Computed values

rVV10 gives a two-dimensional crystal of C3NH5Br in P-1, no. 2 (2-layer) a cleavage energy of 0.4 J/m².
r2SCAN meta-GGA predicts that MnP-type WP in Pnma has a shear modulus of 130 GPa and a Young's modulus of 327 GPa.
r2SCAN+rVV10 with HSE06 band edges gives Ga vacancy in luzonite-type In3GaAs4 in P-43m (remark: further charges may be stable) a zero phonon line (hole capture at charge -3) of 0.32 eV, a relaxation energy (hole capture at charge -3) of 0.09 eV, an emission peak if radiative (hole capture at charge -3) of 0.23 eV and an emission width at 300 K (hole capture at charge -3) of 0.16 eV.
PET-MAD-S 1.6 (machine-learned potential) gives TaW7 intermetallic in P4/mmm, no. 123 (-1% equibiaxial strain in (100)) an energy relative to the unstrained cell of 4.239 meV/atom and a mean in-plane stress, positive in tension of -4.275 GPa.
r2SCAN meta-GGA gives a neutral Rh monovacancy (VRh) in arsenopyrite-type RhP2 (Rh-rich limit) (remark: ends as P on Rh's site beside a vacancy of P) a defect formation energy of 5.2 eV.
PBEsol+SOC predicts that CeNbO4 in C2/c has a density of states within about 0.4 eV of the Fermi level of 1.294 states/eV per atom, a largest spin moment on one atom of 0.717 μB and a largest orbital moment on one atom, in size of 0.808 μB.
r2SCAN with spin–orbit coupling gives Ti2MoFe intermetallic in P4/mmm, no. 123 an orbital moments (spins along a, Fe) of 0.050 μB.
PET-MAD-S 1.6 (machine-learned potential) predicts that SrHgIn2Ge in I4mm (-1.6% biaxial strain in the (110) plane) (remark: without LO-TO splitting) has a top optical phonon of 188 cm⁻¹.